Computed values

Sc2InS [R3m] | GGA-PBEsol | conventional cell volume (hexagonal axes, 12 atoms): 244.2 Å³
W2Pt6Cu3Ag [I4mm] | EAM (force field) | unit cell volume: 348.3 Å³ | number of atoms in the cell: 24 | volume per atom: 14.51 Å³
CdHgSeTe [R3m, rhombohedral] | Stillinger-Weber (force field) | volume of the unit cell (hexagonal axes): 368.1 Å³ | number of atoms in the cell: 12
fcc Ir | r2SCAN meta-GGA | unit cell volume: 57.17 Å³ | number of atoms in the cell: 4 | volume per atom: 14.29 Å³
Lu3Sc5Te [P-62m, hexagonal] | GGA-PBE | unit-cell volume (9 atoms): 233.6 Å³
Zr3Ni2Zn [P4/mmm, tetragonal] | r2SCAN meta-GGA | unit cell volume (Z = 1): 102.0 Å³
Ni3CuAl6 [P3m1, trigonal] | SevenNet-0 (machine-learned potential) | conventional cell volume: 140.8 Å³ | number of formula units Z: 1 | volume per atom: 14.08 Å³
CuIn2PS2 [I-4m2, tetragonal] | PET-MAD-S 1.6 (machine-learned potential) | volume of the conventional unit cell (12 atoms): 271.7 Å³